First-principles data

| compound | space group | method | unit cell volume [Å³] | number of formula units Z |
|---|---|---|---|---|
| ZrRhAs | F-43m | PET-OMAD-S+D3(BJ) (machine-learned potential) | 213.8 | 4 |